First-principles data

When Hf2Co3As (P6_3/mmc) (double counting: fixed, bands: pbesol, kelvin: 600) is calculated with PBEsol+DMFT at 600 K with a fixed double counting, the minimum of the magnetic-ion character at the VBM and at the CBM (DMFT, 0 if gapless or if the gap is set by a wide band) is 0.00 %.